Within r²SCAN, EuZrSiO5 (C2/c) (remark: the magnetic order is undecided) is found to have a total magnetic moment per formula unit of 7.00 μB. KTa3N5 (Cmcm) was studied in PBE, where its total magnetic moment per formula unit equals 0.00 μB. Fe3Co4Si (P4/mbm) was studied in r²SCAN, where its total magnetic moment per formula unit equals 15.58 μB. HfTaNbTiO8 (Cmm2) was studied in TPSS (remark: another spin order may be lower), where its total magnetic moment per formula unit equals 2.01 μB. Within r²SCAN, Ca3Bi2O (Pbam) is found to have a total magnetic moment per formula unit of 0.00 μB. Within r²SCAN, Mn2Fe3Co4Pd9 (P4/mmm) (remark: the magnetic order is undecided) is found to have a total magnetic moment per formula unit of 26.80 μB. Fe3PdN (Pm-3m) was studied in r²SCAN, where its total magnetic moment per formula unit equals 8.80 μB. Within r²SCAN, CaBiMn2O6 (P21/m) is found to have a total magnetic moment per formula unit of 7.0 μB. CrReRuP (I-4) was studied in r²SCAN, where its total magnetic moment per formula unit equals 0.00 μB. La(OH)3·H2O (Pm) was studied in r²SCAN+D4, where its total magnetic moment per formula unit equals 0.00 μB. MnRhO2(SeO3) (P21/c) was studied in r²SCAN+U+rVV10, where its total magnetic moment per formula unit equals 0.00 μB. CsKPb2F6 (Fm-3m) was studied in PBE, where its total magnetic moment per formula unit equals 0.00 μB. Sr5O(PO4)3 (P63/m) was studied in r²SCAN, where its total magnetic moment per formula unit equals 0.00 μB. Within r²SCAN+rVV10, Ruddlesden–Popper Cs2SnI4 is found to have a total magnetic moment per formula unit of 0.00 μB. Within r²SCAN+D4, TbBr (R-3m) (remark: 4f moments left out) is found to have a total magnetic moment per formula unit of 0.00 μB. TiRe (Pm-3m) was studied in r²SCAN, where its total magnetic moment per formula unit equals 0.00 μB. Within PBE+U, Ag3MnF6 (R-3) (remark: another spin order may be lower) is found to have a total magnetic moment per formula unit of 4.0 μB. Within PBE, KSbP2S6 (P21) is found to have a total magnetic moment per formula unit of 0.00 μB. Within HSE06, Tl3TaO4 (Imm2) is found to have a total magnetic moment per formula unit of 0.00 μB. CuGe2Sb2 (R3) was studied in r²SCAN+rVV10, where its total magnetic moment per formula unit equals 0.00 μB. Within r²SCAN, ZrCoPdZn (F-43m) is found to have a total magnetic moment per formula unit of 0.00 μB. Within HSE06, LiGeBO4 (I-4) is found to have a total magnetic moment per formula unit of 0.00 μB. Li2VO2 (P-3m1) was studied in HSE06, where its total magnetic moment per formula unit equals 0.00 μB. Within PBEsol+SOC, BaSrScRuO6 (F-43m) (remark: not the ground state) is found to have a total magnetic moment per formula unit of 2.66 μB.